Simulation summary

With r2SCAN, we obtain for Sc2Mn3Ge [Ama2, No. 40] a largest spin moment within a sphere of 3.48 μB.
With r2SCAN+U, we obtain for the (20-1) surface of Sr2Co(BO3)2 [C2/m] (ending in O over B) a surface energy of 1.0 J/m2.